With r²SCAN with HSE06 band edges, we obtain for RuO$_2$/InAlAs$_2$ (110) (remark: this method failed a lab check: a barrier's change between two contacts on one III–V crystal; this method failed a lab check: a barrier's change between two nitrides or other such compounds on Si or Ge) an electron barrier of 0.76 eV and a hole barrier of 0.60 eV.

Calculations on Fm-3m TiC(100) on Fm-3m CaO(100) with r²SCAN+rVV10 with HSE06 band edges (remark: this method failed a lab check: a barrier's change between two metals on one substrate) yield an electron barrier of 2.75 eV and a hole barrier of 2.56 eV.

With r²SCAN with HSE06 band edges, we obtain for YPt$_2$/GaAs (001) (remark: this method failed its lab check) an electron barrier of 0.32 eV and a hole barrier of 0.90 eV.

Calculations on monolayer GaSe on NbC(100) with r²SCAN+rVV10 with HSE06 band edges (remark: this method failed a lab check: a barrier's change between two contacts, against spectra) yield an electron barrier of 0.386 eV and a hole barrier of 2.602 eV.

Calculations on Pm-3m YAg(111) on P63/mmc BN(0001) with r²SCAN+rVV10 with HSE06 band edges (remark: this method failed a lab check: a barrier's change between two metals on one substrate) yield an electron barrier of 0.77 eV and a hole barrier of 4.74 eV.

With r²SCAN+rVV10 with HSE06 band edges, we obtain for V$_2$C (010) on ZnV$_2$O$_6$ (001) (remark: this method failed a lab check: a barrier's change between two metals on one substrate) an electron barrier of 0.496 eV and a hole barrier of 3.09 eV.

Calculations on ZrRu/3C-SiC (001) with r²SCAN with HSE06 band edges (remark: this method failed its lab check) yield an electron barrier of 0.39 eV and a hole barrier of 1.83 eV.

With r²SCAN+rVV10 with HSE06 band edges, we obtain for Fm-3m Al(100) on F-43m BN(110) (remark: this method failed a lab check: a barrier's change between two metals on one substrate) an electron barrier of 3.07 eV and a hole barrier of 2.72 eV.

Calculations on ZrTe3 on CdSe(000-1) with r²SCAN with HSE06 band edges (remark: this method failed its lab check) yield an electron barrier of 0.41 eV and a hole barrier of 1.01 eV.

Calculations on Y$_2$Au/In$_2$AsP (110) with r²SCAN with HSE06 band edges (remark: this method failed its lab check) yield an electron barrier of -0.12 eV and a hole barrier of 0.87 eV.

With r²SCAN+rVV10 with HSE06 band edges, we obtain for monolayer WSi2N4 on Y(0001) (remark: the sheet didn't stay whole; this method failed a lab check: a barrier's change between two contacts, against spectra) an electron barrier of 1.098 eV and a hole barrier of 1.596 eV.

With r²SCAN with HSE06 band edges, we obtain for K/GaAs (110) (remark: this method failed a lab check: a barrier's change between two contacts on one III–V crystal; this method failed a lab check: a barrier's change between two nitrides or other such compounds on Si or Ge) an electron barrier of 0.57 eV and a hole barrier of 0.66 eV.

With r²SCAN with HSE06 band edges, we obtain for NbPd$_3$/Ga$_2$AsP (110) (remark: this method failed its lab check) an electron barrier of 1.00 eV and a hole barrier of 0.81 eV.

Calculations on IrSn/N-terminated diamond (110) with r²SCAN with HSE06 band edges (remark: this method failed its lab check) yield an electron barrier of 3.18 eV and a hole barrier of 2.12 eV.

With r²SCAN+rVV10 with HSE06 band edges, we obtain for FeRh (100) on Mg$_3$NF$_3$ (100) (remark: this method failed a lab check: a barrier's change between two metals on one substrate) an electron barrier of 2.63 eV and a hole barrier of 2.85 eV.

With r²SCAN+rVV10 with HSE06 band edges, we obtain for Ti(0001) on SrF2(111) (fluorite structure) an electron barrier of 1.82 eV.